Calculated properties

When alunite (KAl₃(SO₄)₂(OH)₆) is calculated with r2SCAN meta-GGA, the rms displacement at 298 K (K, c) is 0.090 Å, the rms displacement at 298 K (K, perpendicular to c) is 0.111 Å, the rms displacement at 298 K (Al, c) is 0.081 Å, the rms displacement at 298 K (Al, perpendicular to c) is 0.064 Å, the rms displacement at 298 K (H, c) is 0.169 Å and the rms displacement at 298 K (H, perpendicular to c) is 0.133 Å.
When the 121Sb Mössbauer parameters of Ag₃ScSb₃Se₈ in R-3m, no. 166 is calculated with r2SCAN meta-GGA, the isomer shift against InSb (Sb) is -6.45 mm/s, the quadrupole coupling (Sb) is -1.22 mm/s, the field gradient Vzz (Sb) is 2.79 ×10²¹ V/m² and the field gradient's asymmetry (Sb) is 0.24.
When a (110)-oriented surface of Pt₂Pd in I4/mmm, no. 139 (3.9-Å-thick slab) is calculated with HSE06 hybrid DFT (remark: doubtful), the density of states within about 0.2 eV of the Fermi level is 1.120 states/eV per atom.
We ran r2SCAN+rVV10 on Ba₂CaLaS₄ in P2/m, no. 10 and found that its field gradient Vzz (Ca) is 0.56 ×10²¹ V/m², its field gradient's asymmetry (Ca) is 0.53, its quadrupole coupling size (Ca) is 0.551 MHz, its highest NQR line (Ca) is 0.115 MHz, its field gradient Vzz (La) is 3.75 ×10²¹ V/m² and its field gradient's asymmetry (La) is 0.38.